{"compound": "Al2Ga2P3As", "space_group": "P3m1", "method": "r2SCAN meta-GGA", "unit cell volume [Å³]": 167.9, "number of atoms in the cell": 8}
{"compound": "Mn5Ti3Ge2O20", "space_group": "P2/c", "method": "r²SCAN+U", "volume of the unit cell [Å³]": 568.8, "number of formula units Z": 2}
{"compound": "hexagonal Mg3Ir2CuIn3", "space_group": "#189", "method": "r²SCAN+D3(BJ)-ATM", "conventional cell volume [Å³]": 157.2, "number of formula units Z": 1, "volume per atom [Å³]": 17.46}
{"compound": "tetragonal Ti5Ru3", "space_group": "#123", "method": "SCAN+rVV10", "conventional cell volume (Z = 1) [Å³]": 118.5, "volume per atom [Å³]": 14.82}
{"compound": "monoclinic La6IrSe3S2", "space_group": "#12", "method": "r²SCAN+rVV10", "cell volume V (Z = 2) [Å³]": 650.4, "volume per atom [Å³]": 27.10}
{"compound": "rhombohedral cadmium metastannate", "method": "DFT (PBEsol)", "volume of the unit cell (hexagonal axes) [Å³]": 391.8, "number of atoms in the cell": 30}
{"compound": "rhombohedral InGaZnO4 (IGZO)", "space_group": "#160", "method": "vdW-DF-C09", "volume of the unit cell (hexagonal axes) [Å³]": 250.2, "number of atoms in the cell": 21}
{"compound": "cubic MnGe (manganese monogermanide)", "space_group": "#198", "method": "r2SCAN meta-GGA", "unit cell volume (Z = 4) [Å³]": 110.6}
{"compound": "tetragonal BaCu2Sb2", "space_group": "#129", "method": "OFR2", "conventional cell volume (Z = 2) [Å³]": 228.6, "volume per atom [Å³]": 22.86}
{"compound": "hexagonal Hf4ZrTi", "space_group": "#187", "method": "DFT (PBE)", "cell volume V (12 atoms) [Å³]": 259.6}
{"compound": "2H-tantalum(IV) sulfide", "method": "optB86b-vdW", "unit cell volume (Z = 2) [Å³]": 117.3}
{"compound": "hexagonal PdNi5", "space_group": "#187", "method": "EAM (force field)", "conventional cell volume (6 atoms) [Å³]": 70.56}
{"compound": "Hg4Zn2Se2STe3", "space_group": "Pm", "method": "PET-OMAD-S (machine-learned potential)", "conventional cell volume (Z = 1) [Å³]": 344.2}
{"compound": "Ba2SnPbO6", "space_group": "P4/mmm", "method": "DFT (PBEsol)", "unit cell volume (10 atoms) [Å³]": 149.6}
{"compound": "trigonal Ga3AsSb2", "space_group": "#156", "method": "DFT (PBE)", "unit-cell volume (12 atoms) [Å³]": 335.3}
{"compound": "KTaMoO6", "space_group": "R3", "method": "r2SCAN meta-GGA", "conventional cell volume (hexagonal axes) [Å³]": 452.2, "number of atoms in the cell": 27, "volume per atom [Å³]": 16.75}
{"compound": "tetragonal Nb2TaIr", "space_group": "#131", "method": "PET-MAD-S 1.6 (machine-learned potential)", "volume of the unit cell [Å³]": 135.9, "number of formula units Z": 2, "volume per atom [Å³]": 16.99}
{"compound": "Sb4O4(SO4)(OH)2", "space_group": "Pca21", "method": "r²SCAN+rVV10", "volume of the unit cell [Å³]": 956.1, "number of atoms in the cell": 68, "volume per atom [Å³]": 14.06}
{"compound": "tetragonal SrCaZr2O6", "space_group": "#123", "method": "DFT (PBE)", "volume of the conventional unit cell [Å³]": 143.4, "number of formula units Z": 1}
{"compound": "cubic Mg6NPAs2", "space_group": "#225", "method": "HSE06 hybrid DFT", "unit cell volume (Z = 4) [Å³]": 717.2}
{"compound": "ordered chalcopyrite zinc tin phosphide", "method": "DFT (PBEsol)", "unit cell volume (Z = 4) [Å³]": 356.2}
{"compound": "Mn2Pd7Au2", "space_group": "Imm2", "method": "r2SCAN meta-GGA", "conventional cell volume [Å³]": 348.3, "number of atoms in the cell": 22}
{"compound": "TiSiC2", "space_group": "P3m1", "method": "MACE-MPA-0 (machine-learned potential)", "cell volume [Å³]": 95.56, "number of formula units Z": 2, "volume per atom [Å³]": 11.95}
{"compound": "monoclinic TeAsI", "space_group": "#5", "method": "HSE06+D3", "cell volume (Z = 8) [Å³]": 798.2}